Computed values

Sc7Hf2 [P-31m], Y substituting for Sc (next to 2 Hf and 10 Sc), 14.3% Y
functional: r2SCAN
lattice parameter a: 5.655 Å
cell length c: 8.102 Å
mean dopant-site bond length (CN = 12): 3.315 Å
change in average atomic volume: 3.133 %